DFT results

Formula; Functional; Remark; Result
amorphous IGTO (Sn:Ga:In = 39:37:24); r2SCAN+rVV10; a learned potential made the glass; "average Born effective charge of Ga 3.08 e; average Born effective charge of In 3.33 e; average Born effective charge of O -2.08 e; average Born effective charge of Sn 4.03 e"
amorphous titanium bismuth oxide (Bi/(Ti+Bi) = 0.45); r2SCAN+rVV10; a learned potential made the glass; "average Born effective charge of Bi 4.46 e; average Born effective charge of O -2.68 e; average Born effective charge of Ti 5.02 e"